compound, space group, system, theory, remark, result, experimental value
monoclinic SbXeF7, "P21/c, No. 14", -, r²SCAN+rVV10 shifted to the HSE06 gap, -, refractive index in the long-wavelength limit 1.54; ion-clamped dielectric constant 2.38; 589 nm refractive index 1.56; long-wavelength refractive-index anisotropy 0.198; double refraction for 589 nm light 0.215; Abbe value 43, -
cubic CaIr4As12, "Im-3, No. 204", -, hybrid DFT (HSE06), -, calculated E_g^SOC 0.00 eV, -
orthorhombic Hf2SnN4, "Imma, No. 74", -, DFT (r2SCAN), -, bulk modulus B 213 GPa, -
triclinic C24H12Cl4N4O2S8, "P-1, No. 2", -, r²SCAN+rVV10, -, calculated band gap 0.00 eV, -
monoclinic Ba20PtRu11O48, "Pm, No. 6", -, DFT (r2SCAN), -, conduction-band density-of-states effective mass 6.1 m₀; effective density of states in the conduction band at 300 K 3.8e+20 per cm³; separation between the lowest conduction band and the next one of the same spin 0.00 eV; hole density-of-states effective mass 13 m₀; hole effective density of states (Nv) at 300 K 1.2e+21 per cm³; splitting between the top valence band and the next same-spin band 0.01 eV, -
orthorhombic Ni3GeS, "Pmc21, No. 26", -, hybrid DFT (HSE06), -, calculated band gap 0.00 eV, -
tetragonal HfTiMo2, "P4/mmm, No. 123", -, PET-OMAD-S (machine-learned potential), -, C44 19.37 GPa; polycrystalline Poisson's ratio ν (Hill average) 0.421; longitudinal wave velocity of the polycrystalline aggregate 4.229 km s⁻¹; transverse sound velocity v_t of the polycrystalline aggregate 1.560 km s⁻¹; θ_D from elastic constants 207.1 K, -
tetragonal Sc2WO6, "P42/mnm, No. 136", antisite scandium on the tungsten sublattice (ScW), r²SCAN with HSE06 band edges, further charges may be stable, "zero-phonon line energy E_ZPL for capture of an electron by the defect with charge -2 2.99 eV; relaxation energy for electron capture in charge state -2 1.02 eV; ⟨ħω⟩ (e⁻ capture, initial q = -2) 58 meV; S (Huang–Rhys, lower bound) for e⁻ capture at q = -2 17.6; classical electron capture barrier ΔE_b (initial charge -2) 0.96 eV; vertical emission energy for radiative electron capture by the -2 state 1.97 eV", -
hexagonal Y6NiGe2, "P-62m, No. 189", -, DFT (r2SCAN), -, principal EFG component V_zz at the Ni site 4.43 ×10²¹ V/m²; (V_xx − V_yy)/V_zz at the Ni site 0.00; modulus of the nickel nuclear quadrupole coupling e²Qq/h 17.3 MHz; frequency of the uppermost Ni NQR line 8.67 MHz; principal EFG component V_zz at the Ge site 2.10 ×10²¹ V/m²; (V_xx − V_yy)/V_zz at the Ge site 0.00, -
SrMgZnAl, F-43m, at 1.5 GPa, DFT (LDA), -, lowest zone-centre optic mode frequency (negative when imaginary) 116.3 cm⁻¹, -
(0 0 1) orthorhombic Sr2HfSe4 surface, "Pbam, No. 55", -, r²SCAN+rVV10, -, surface energy σ 0.65 J m⁻², -
tetragonal MnAl3, "I4/mmm, No. 139", -, DFT (r2SCAN), -, D_calc 3.92 g/cm3; formation energy ΔE_cp relative to the most competing phases 4 meV atom⁻¹; cohesive energy of the solid 3.72 eV per atom; total density of states (TDOS) at E_F 0.40 per eV per atom, MnAl3 (phase not stated): density = 3.896 g/cm³ (X-ray)
orthorhombic Ni3SiP, "Pmc21, No. 26", -, DFT (r2SCAN), -, "resistivity × MFP, worst axis 24.1 ×10⁻¹⁶ Ω m²", -
tetragonal K2MgTiTe4, "I-42m, No. 121", -, DFT (PBEsol), -, formation energy from the elements -0.83 eV per atom, -
monoclinic LaCuMgFeO6, "Pc, No. 7", -, r²SCAN+U, -, shortest Cu–O distance 1.82 angstrom; shortest Fe–O distance 1.82 angstrom; shortest Mg–O distance 2.07 angstrom; shortest La–O distance 2.33 angstrom, -
tetragonal Pb2CuO2Cl2, "I4/mmm, No. 139", -, r²SCAN+rVV10, -, calculated band gap 0.80 eV, -
monoclinic GaAl3N4, "Pm, No. 6", antisite nitrogen on the gallium sublattice (NGa), hybrid DFT (HSE06), -, (-/2-) thermodynamic transition level above the valence band edge 3.70 eV; (-/2-) thermodynamic transition level below the conduction band edge 1.23 eV; (2-/3-) thermodynamic transition level above the valence band edge 3.90 eV; (2-/3-) thermodynamic transition level below the conduction band edge 1.02 eV, -
monoclinic K3BS3, "P21/c, No. 14", -, r²SCAN+rVV10, -, energy above the hull (EAH) 0.0 meV atom⁻¹; cohesive energy of the solid 3.85 eV per atom; D_calc 2.10 g/cm3, -
monoclinic Na9CeSi4S12, "C2, No. 5", -, DFT (r2SCAN), -, mean atomic volume 21.9 Å3/atom, -
tetragonal LaHfNbIr2, "I-4m2, No. 119", -, DFT (r2SCAN), -, "intraband plasma frequency 3.86 eV; v_F,rms 4.87 ×10⁵ m/s; product of resistivity and mean free path 16.6 ×10⁻¹⁶ Ω m²; plasma frequency along the direction where it is lowest 2.57 eV; largest principal plasma frequency 4.36 eV; resistivity–mean free path product along the best axis 13.2 ×10⁻¹⁶ Ω m²", -
rhombohedral SrUO4(01-12) covered by hexagonal Si3N4(0001), -, -, r²SCAN+rVV10 with HSE06 band edges, -, valence-band offset (film minus the substrate) 2.04 eV; conduction-band offset (film minus the substrate) 4.47 eV, -
Ba2Bi2Si4O13, C2/c, -, DFT (r2SCAN), -, principal EFG component V_zz at the Ba site -12.3 ×10²¹ V/m²; (V_xx − V_yy)/V_zz at the Ba site 0.78; modulus of the barium nuclear quadrupole coupling e²Qq/h 70.4 MHz; frequency of the uppermost Ba NQR line 38.6 MHz; principal EFG component V_zz at the Bi site -25.4 ×10²¹ V/m²; (V_xx − V_yy)/V_zz at the Bi site 0.44, -
"Fm-3m LiCl(100) on Pna21 CdP2(010), fit 2", -, -, r²SCAN+rVV10, -, ideal work of separation 0.261 J m⁻²; minimum interfacial distance 2.76 angstrom; interfacial dipole -0.710 eV, -
cubic TiV2O7, "Pa-3, No. 205", -, hybrid DFT (HSE06), -, calculated direct band gap 3.45 eV, -
(0 1 0) monoclinic Cs2SnHg2Te4 surface, "C2/m, No. 12", film thickness 7.0 Å, sX-LDA, -, calculated direct band gap 1.492 eV, -
chalcopyrite-type ZnSnSb2(110)/tetragonal CdSnAs2(110) interface, -, -, r²SCAN+rVV10, -, work of separation W_sep 1.34 J m⁻²; minimum distance across the interface 2.44 angstrom; interfacial dipole -0.08 eV, -
tetragonal SrCaMn2O6, "I-42m, No. 121", -, r²SCAN+U, has imaginary modes; without LO-TO splitting, highest-frequency Γ mode without LO–TO splitting 786 cm⁻¹, -
rhombohedral Ni3PaO6, "R3, No. 146", -, r²SCAN+U shifted to the HSE06 gap, -, "calculated onset–gap separation (E_onset − E_gap) 0.14 eV; photon energy at which the direct absorption coefficient reaches 10 μm⁻¹ 1.73 eV; linear absorption coefficient (direct transitions, 589 nm) 35 per μm; ideal PCE at 0.5 μm absorber thickness (direct transitions only) 26.8 %", -
C6H6CuN8O4, P21/c, -, r²SCAN+rVV10, -, per-atom electron population of the occupied Cu(3d) states 9.3; band center ε_3d − E_VBM of occupied Cu states -2.15 eV; per-atom electron population of the occupied C(2p) states 2.3; band center ε_2p − E_VBM of occupied C states -6.17 eV; per-atom electron population of the occupied O(2p) states 4.7; band center ε_2p − E_VBM of occupied O states -3.46 eV, -
tetragonal TlSb2O4Br, "P4/mmm, No. 123", -, DFT (PBEsol), -, transverse sound velocity v_t of the polycrystalline aggregate 2.182 km s⁻¹; θ_D from elastic constants 287.8 K, -
amorphous Zr53Sr47 oxynitride with 17% N, -, -, r²SCAN+rVV10, a learned potential made the glass; this method failed its lab check; its conductivities tend to be low, AF thermal conductivity at 300 K 0.734 W/(m K); thermal diffusivity (300 K) 0.354 mm²/s, -
MgBeSn2P4, I-4, -, DFT (r2SCAN), -, formation energy from the elements -0.33 eV per atom, -